Calculated properties

We ran r2SCAN on tetragonal Ca4PbTeSe4 (space group I4/m) (remark: without LO-TO splitting) and found that its highest optical phonon frequency at Γ is 198 1/cm.
We ran r2SCAN on Ba2In2O5 (space group Ima2) (remark: without LO-TO splitting) and found that its highest optical phonon frequency at Γ is 643 1/cm.
When tetragonal Sr3PbF8 (space group I4/mmm) is calculated with r2SCAN (remark: without LO-TO splitting), the highest optical phonon frequency at Γ is 350 1/cm.
When trigonal ZnSnTeO6 (space group P312) (on the lattice of CdSnTeO6) is calculated with r2SCAN (remark: without LO-TO splitting), the highest optical phonon frequency at Γ is 632 1/cm.
When orthorhombic TiNb2 (space group Cmmm) is calculated with PBEsol (remark: without LO-TO splitting), the highest optical phonon frequency at Γ is 230 1/cm.
When Li2ZrO3 (space group Cmmm) is calculated with r2SCAN (remark: without LO-TO splitting), the highest optical phonon frequency at Γ is 643 1/cm.
We ran r2SCAN on cubic TaMnCoAl (space group F-43m) (remark: without LO-TO splitting) and found that its highest optical phonon frequency at Γ is 343 1/cm.
We ran HSE06 on trigonal MgCd5S2Te4 (space group P3m1) (remark: without LO-TO splitting) and found that its highest optical phonon frequency at Γ is 363 1/cm.